First-principles data

BaPbHf₂B₄O₁₂ [#2] / r²SCAN / magnetic moment per atom 0.00 Bohr magnetons per atom
Pb₇Nb₁₀ [#162], -2.4% equibiaxial strain in (0001), other strain components zero / r²SCAN+SOC / theoretical bandgap 0.00 eV
Au₄GeBi₂S [#121], lattice fixed to that of In₄GeBi₂S / r²SCAN / lowest ω_opt(Γ) (< 0 if imaginary) 12.41 cm-1
C₁₆H₁₉NO₂ [#4] / r²SCAN+rVV10 / theoretical bandgap 3.87 eV
Ba2CaTeO6 [Fm-3m] / r²SCANh, of the electrons alone, at long wavelengths / linear birefringence 0.000 / refr. index 1.885
GaSbS3 [Pnma], holes / HSE06+SOC / peak relaxation-time-normalized power factor at 300 K 23 ×10¹⁰ W/(m K² s) / peak relaxation-time-normalized power factor at 600 K 34 ×10¹⁰ W/(m K² s) / peak relaxation-time-normalized power factor at 900 K 40 ×10¹⁰ W/(m K² s)
ScFeC2 [Amm2], +0.8% biaxial strain in the (001) plane / r²SCAN / density of states within about 0.2 eV of the Fermi energy 0.474 states/eV per atom / avg. Fermi velocity v_F 2.641 10⁵ m/s / spin polarization near E_F -51.02 % / maximum site-projected spin moment 1.706 μB
AlPd₆Ba₂Sb [#166], (112̄0) face, slab thickness = 13.7 Å / HSE06 (remark: doubtful: it includes the strain energy of another functional's geometry) / surface formation energy 0.80 J m⁻²
Sc₂Dy₃S₇ [#12] / r²SCAN (remark: metallic, and in good metals electrons carry most of the heat) / bulk/shear modulus ratio 1.88 / speed of sound (longitudinal) 5.35 km/s / S-wave velocity V_S 2.98 km/s / mean sound velocity v_m 3.32 km/s / Debye temperature (Θ_D) 358 K / κ_ph,min 0.82 W m-1 K-1
PdCs₂Cl₆ [#225] / r²SCAN+rVV10 / per-atom electron population of the occupied Cs(5p) states 6.0 / occupied Cs 5p band centre relative to the VBM -5.54 eV / per-atom electron population of the occupied Pd(4d) states 8.2 / occupied Pd 4d band centre relative to the VBM -3.28 eV / per-atom electron population of the occupied Cl(3p) states 5.4 / occupied Cl 3p band centre relative to the VBM -1.25 eV
Ca₃SiO [#62] / r²SCAN+SOC (remark: The undoped crystal's own electrons and holes change the coefficient by 10 μV/K or more up to 10¹⁸ per cm³ at 600 K and up to 10¹⁹ at 900 K, and the second set's often at heavier doping and lower temperature too. Those values hang on the gap, and on giving electrons and holes the same relaxation time. r2SCAN usually makes a gap too narrow. HSE06 gives these bands a gap of 0.62 eV) / c-axis Seebeck coefficient α_c (undoped, T = 600 K) 42 μV K⁻¹ / c-axis Seebeck coefficient α_c (undoped, T = 900 K) 52 μV K⁻¹
TiHfOS [#160] / PBEsol / lowest ω_opt(Γ) (< 0 if imaginary) 169.3 cm-1
Mg2Ga5 [C2/m] / r²SCAN / modulus of elasticity in shear 14.1 GPa / elastic modulus 39.1 GPa / lateral contraction ratio ν 0.39 / volumetric mass density 5.22 g/cm³ / inverse volume compressibility 57.1 GPa / A^U 0.56
GaAuNb [#11] / r²SCAN / average interband contribution to Im(ε) in the 800–2500 nm range 24
FeSeS [#31], sheared by +2.25% between the [010] and [001] axes / RS-DDH / theoretical minimum direct energy gap 1.672 eV
MgB2O4 [C2/c], (40-1) surface, ending in O over BO, from the bulk band edges / r²SCAN / conduction band minimum below the vacuum level 0.15 eV
AlFeMgO₄ [#91], (001) face, top layer a half layer of Mg, then O / r²SCAN+U / theoretical band gap at the surface 2.07 eV
hexagonal MoTe₂(0001) on a Na₂PtO₂(011) substrate / r²SCAN+rVV10 / work of separation 0.443 J m⁻² / shortest interatomic distance across the interface 3.14 Å / interface dipole 1.90 eV
Sn₄Au₃PdBa₂ [#115] / r²SCAN / bandwidth of hyperbolic dispersion 0.00 eV / average interband contribution to Im(ε) in the 800–2500 nm range 28
Sr4Mg3Ag [P4/mmm], (001) surface, ending in half a plane of Ag over Sr / r²SCAN / perpendicular relaxation of the outermost silver atoms away from the slab's central plane -0.94 Å
TmBa₂O₃F [#129] / r²SCAN / ΔE_f -3.54 eV atom⁻¹
Ti₂Sr₂As₂OF₂ [#139], lattice fixed to that of Sr₂Ti₂Sb₂OF₂ / r²SCAN+rVV10 / density of states within about 0.2 eV of the Fermi energy 0.391 states/eV per atom
ScMo2AlIn3 [Cm] / HSE06 / density of states within about 0.4 eV of the Fermi energy 0.415 states/eV per atom
RhAuSe₄ [#12] / r²SCAN / electric field gradient V_zz at Rh -2.07 ×10²¹ V/m² / EFG asymmetry (Rh) 0.81